We ran r2SCAN + spin-orbit coupling on LuTe2Tl in R-3m, rhombohedral (remark: The undoped crystal's own electrons and holes change the coefficient by 10 μV/K or more up to 10¹⁸ per cm³ at 900 K, and the second set's often at heavier doping and lower temperature too. Those values hang on the gap, and on giving electrons and holes the same relaxation time. r2SCAN usually makes a gap too narrow. HSE06 gives these bands a gap of 0.79 eV) and found that its intrinsic a-axis conductivity per unit relaxation time (σa/τ) at T = 600 K is 0.018 ×10¹⁸ per Ω m s, its intrinsic a-axis conductivity per unit relaxation time (σa/τ) at T = 900 K is 0.23 ×10¹⁸ per Ω m s, its undoped electrical conductivity over relaxation time along the c axis at 600 K is 0.019 ×10¹⁸ per Ω m s and its undoped electrical conductivity over relaxation time along the c axis at 900 K is 0.24 ×10¹⁸ per Ω m s.
When AgInMgSe3 in Cm, monoclinic is calculated with r2SCAN + spin-orbit coupling (remark: The undoped crystal's own electrons and holes change the coefficient by 10 μV/K or more up to 10¹⁸ per cm³ at 600 K and up to 10¹⁹ at 900 K, and the second set's often at heavier doping and lower temperature too. Those values hang on the gap, and on giving electrons and holes the same relaxation time. r2SCAN usually makes a gap too narrow. HSE06 gives these bands a gap of 1.21 eV), the intrinsic conductivity per unit relaxation time (σ/τ) at T = 600 K is 0.0075 ×10¹⁸ per Ω m s and the intrinsic conductivity per unit relaxation time (σ/τ) at T = 900 K is 0.12 ×10¹⁸ per Ω m s.